Calculated properties

r2SCAN predicts that Yb in Fm-3m, cubic has a longitudinal speed of sound of 2.11 km/s. Measurements on Yb (fcc, Fm-3m) find a longitudinal speed of sound of 1820 m/s.